{"formula": "calcium platinum phosphide (CaPtP)", "sg": "I4_1md, tetragonal", "xc": "MACE-MPA-0 (machine-learned potential)", "unit cell volume (12 atoms) [Å³]": 238.3}
{"formula": "thallium scandium fluoride (TlScF4)", "sg": "I4/mcm, tetragonal", "xc": "r²SCAN", "volume of the unit cell (Z = 4) [Å³]": 400.3, "volume per atom [Å³]": 16.68}
{"formula": "Ir-Rh-Al compound IrRh2Al3", "sg": "Cmmm, orthorhombic", "xc": "GGA-PBEsol", "unit cell volume [Å³]": 158.5, "number of atoms in the cell": 12}
{"formula": "GeS2", "sg": "P3221", "xc": "GGA-PBEsol", "unit-cell volume [Å³]": 202.5, "number of formula units Z": 3}
{"formula": "Ba4As2S", "sg": "Fd-3m, cubic", "xc": "HSE", "volume of the unit cell (56 atoms) [Å³]": 2461}
{"formula": "Ca3Ag4Sn4", "sg": "Immm", "xc": "r²SCAN", "unit-cell volume (Z = 2) [Å³]": 531.5, "volume per atom [Å³]": 24.16}
{"formula": "Zn2HgCdSeS3", "sg": "Pm, monoclinic", "xc": "GGA-PBEsol", "volume of the conventional unit cell [Å³]": 182.1, "number of atoms in the cell": 8}
{"formula": "half-Heusler lithium zinc arsenide", "xc": "GGA-PBEsol", "volume of the unit cell (12 atoms) [Å³]": 203.7}
{"formula": "PbAl2ZrO6", "sg": "R32", "xc": "SevenNet-l3i5+D3(BJ) (machine-learned potential)", "conventional cell volume (hexagonal axes) [Å³]": 313.9, "number of atoms in the cell": 30, "volume per atom [Å³]": 10.46}
{"formula": "Al5P3As2", "sg": "R3m, rhombohedral", "xc": "r²SCAN", "unit cell volume (hexagonal axes) [Å³]": 642.1, "number of formula units Z": 3}
{"formula": "Co-Cu-Al compound CoCu2Al6", "sg": "P-3m1, trigonal", "xc": "PET-OMat-S (machine-learned potential)", "unit-cell volume [Å³]": 141.9, "number of atoms in the cell": 9}
{"formula": "Co-Cu compound Co2Cu", "sg": "I4/mcm, tetragonal", "xc": "PET-OMat-S (machine-learned potential)", "unit-cell volume [Å³]": 142.1, "number of atoms in the cell": 12}
{"formula": "Be3Al2Si6O18 beryl", "xc": "r2SCAN+rVV10", "unit-cell volume [Å³]": 675.1, "number of atoms in the cell": 58, "volume per atom [Å³]": 11.64}
{"formula": "Pb2SbI", "sg": "P3m1, trigonal", "xc": "RPBE", "cell volume [Å³]": 179.5, "number of atoms in the cell": 4}
{"formula": "ZrNb4", "sg": "C2/m", "xc": "HSE", "unit-cell volume [Å³]": 187.7, "number of formula units Z": 2}
{"formula": "Tm-Ni-Sn compound Tm6Ni2Sn", "sg": "Immm, orthorhombic", "xc": "r²SCAN", "unit cell volume (36 atoms) [Å³]": 864.0}
{"formula": "AlBP2", "sg": "R3m, rhombohedral", "xc": "GGA-PBE", "volume of the unit cell (hexagonal axes) [Å³]": 194.2, "number of formula units Z": 3}
{"formula": "Ti-Au-Al compound Ti3AuAl2", "sg": "P4/mmm, tetragonal", "xc": "HSE12", "conventional cell volume (6 atoms) [Å³]": 96.79}
{"formula": "barium hafnium sulfide", "sg": "P3m1, trigonal", "xc": "r²SCAN", "unit cell volume (Z = 1) [Å³]": 126.7}
{"formula": "Lu2O2IBr", "sg": "Pmm2, orthorhombic", "xc": "rev-vdW-DF2", "unit cell volume (6 atoms) [Å³]": 145.4}
{"formula": "Ti3ON", "sg": "R3m, rhombohedral", "xc": "r²SCAN", "volume of the unit cell (hexagonal axes, 15 atoms) [Å³]": 167.6}
{"formula": "Mn-Pb compound Mn3Pb", "sg": "P6_3/mmc, hexagonal", "xc": "HSE12s", "unit cell volume (8 atoms) [Å³]": 171.6}
{"formula": "Si2Se3", "sg": "R-3", "xc": "r2SCAN+rVV10", "conventional cell volume (hexagonal axes, 120 atoms) [Å³]": 3398, "volume per atom [Å³]": 28.32}
{"formula": "Mg2Ba2GeSi", "sg": "P-6m2, hexagonal", "xc": "r²SCAN", "volume of the unit cell [Å³]": 184.4, "number of atoms in the cell": 6}